formula	symmetry	theory	result
TlHfS2Cl	P2_1/m	r²SCAN	cell volume 266.5 Å³; number of formula units Z 2; volume per atom 26.65 Å³
Sr2LaNi4O8	Amm2	PBE+U	cell volume (Z = 2) 414.0 Å³; volume per atom 13.80 Å³
Ti3InN	Pmmm	r²SCAN	cell volume 75.19 Å³; number of formula units Z 1
Ge5P6	C2/m	HSE06	cell volume 1123 Å³; number of formula units Z 4